DFT results

| crystal | symmetry | system | method | Sn isomer shift relative to CaSnO3 or SnO2 [mm/s] | Sn quadrupole splitting [mm/s] | zz component of the Sn electric-field-gradient tensor in its principal axis system [×10²¹ V/m²] | EFG asymmetry (Sn) |
|---|---|---|---|---|---|---|---|
| Pt5SnP (platinum tin phosphide) | #123 | 119Sn Mössbauer spectrum | DFT (r2SCAN) | 1.33 | -0.43 | 5.19 | 0.00 |